## orthorhombic BaPd5Sn3 (Cmcm)
r2SCAN results
unit-cell volume: 780.1 Å³
number of formula units Z: 4
volume per atom: 21.67 Å³

## antiperovskite Lu3AlC (Pm-3m)
HSEsol results
unit-cell volume (Z = 1): 104.5 Å³

## Zn2Al5 (C2/m)
MACE-MPA-0 (machine-learned potential) results
unit-cell volume (14 atoms): 227.2 Å³
volume per atom: 16.23 Å³

## monoclinic K4HCl2Br (P2/m)
PBEsol results
unit-cell volume: 242.2 Å³
number of atoms in the cell: 8